Computed values

time-dependent r²SCAN predicts that AlDyMg (space group No. 189) has a main EELS peak energy (TDDFT) of 13.2 eV.
time-dependent r²SCAN predicts that Gd₂O₇Si₂ (space group No. 14) has a main EELS peak energy (TDDFT) of 34.6 eV.